{"formula": "TlInBr2Cl", "sg": "P1", "xc": "PET-OMAD-S (machine-learned potential)", "transverse speed of sound in a polycrystal [km/s]": 0.989, "elastic Debye temperature [K]": 102.8}
{"formula": "TaRuNiCu", "sg": "Pmmm", "xc": "PBEsol", "transverse speed of sound in a polycrystal [km/s]": 2.940, "elastic Debye temperature [K]": 415.7}